Simulation summary

Compound  Symmetry  Functional  Remark  Result
orthorhombic In₃Zr₅  Fmmm  PET-OMAD-S (machine-learned potential)  doubtful: it relaxed to a cell whose proportions differ from the given one's by over 8%  volume of the conventional unit cell 689.7 Å³; number of formula units Z 4
trigonal AgAl₂Au₂La  P3̄m1  r²SCAN  -  volume of the conventional unit cell 123.2 Å³; number of atoms in the cell 6; volume per atom 20.53 Å³
orthorhombic Al₂H₂O₆Si  Pnma  RPBE  -  volume of the conventional unit cell 379.7 Å³; number of formula units Z 4
tetragonal Co₂MoPt  I4/mmm  PBEsol  -  volume of the conventional unit cell 100.0 Å³; number of atoms in the cell 8
Ca3SiN3  R-3  PBEsol  -  volume of the conventional unit cell (hexagonal axes, Z = 6) 636.4 Å³
monoclinic In₂S₃  Cc  TPSS  -  volume of the conventional unit cell (20 atoms) 551.9 Å³
cubic HgInSc₂  Fm3̄m  r2SCAN+SOC  -  volume of the conventional unit cell (16 atoms) 349.5 Å³
trigonal FeLaO₆Te  P3̄1c  r2SCAN+U  -  volume of the conventional unit cell (18 atoms) 245.2 Å³; volume per atom 13.62 Å³
monoclinic BeCl₅W  C2/m  r2SCAN+U+rVV10  -  volume of the conventional unit cell (Z = 4) 752.1 Å³; volume per atom 26.86 Å³
cubic AsBa₂  Fm3̄m  rSCAN  -  volume of the conventional unit cell 489.5 Å³; number of formula units Z 4
cubic MgPd₂Zr  Fm3̄m  LAK  -  volume of the conventional unit cell (16 atoms) 290.6 Å³
tetragonal CaGaRh  P4/nmm  PBEsol  -  volume of the conventional unit cell 123.6 Å³; number of atoms in the cell 6
rhombohedral CoFe₂Mn  R3̄m  PET-OMat-S (machine-learned potential)  -  volume of the conventional unit cell (hexagonal axes, 12 atoms) 126.0 Å³
Cu2ZnTiSe4  P-42m  r²SCAN  -  volume of the conventional unit cell (8 atoms) 175.0 Å³; volume per atom 21.87 Å³
rhombohedral Ni₁₆O₄₈Sn₁₅W  R3  r2SCAN+U  -  volume of the conventional unit cell (hexagonal axes, Z = 3) 2674 Å³
monoclinic Ag₂F₁₃Rb₂  C2  r²SCAN  -  volume of the conventional unit cell (Z = 2) 557.6 Å³